Simulation summary

B2 YZn; PET-OMAD-S (machine-learned potential); unit-cell volume (Z = 1): 43.65 Å³
orthorhombic SnWO$_{4}$; DFT (r2SCAN); unit-cell volume: 330.7 Å³; number of formula units Z: 4; volume per atom: 13.78 Å³
Al2SbAs in P4/mmm; hybrid DFT (HSE06); unit-cell volume: 83.16 Å³; number of formula units Z: 1
α-AlF$_{3}$; DFT (r2SCAN); unit-cell volume (hexagonal axes, 24 atoms): 256.7 Å³
YScO$_{3}$ in No. 148; MACE-MPA-0+D3(BJ) (machine-learned potential); unit-cell volume (hexagonal axes): 392.8 Å³; number of formula units Z: 6; volume per atom: 13.09 Å³
NiZrF$_{6}$ in No. 225; hybrid DFT (HSE06); unit-cell volume: 515.9 Å³; number of formula units Z: 4
Ni$_{2}$MnGa in No. 139; SevenNet-l3i5 (machine-learned potential); unit-cell volume (8 atoms): 97.20 Å³
Ga$_{2}$AlAs$_{3}$ in No. 156; PET-OMat-S (machine-learned potential); unit-cell volume: 284.6 Å³; number of atoms in the cell: 12; volume per atom: 23.72 Å³
CsRbTlInTe$_{2}$ in No. 6; hybrid DFT (HSE06); unit-cell volume: 537.3 Å³; number of formula units Z: 2
Pt$_{3}$Au in No. 221; CHGNet 0.3.0 (machine-learned potential); unit-cell volume (Z = 1): 65.40 Å³
SrNiSeO$_{6}$ in No. 149; MACE-MPA-0 (machine-learned potential); unit-cell volume: 114.7 Å³; number of formula units Z: 1; volume per atom: 12.75 Å³
MgRuIrSn in F-43m; TM; unit-cell volume (16 atoms): 246.9 Å³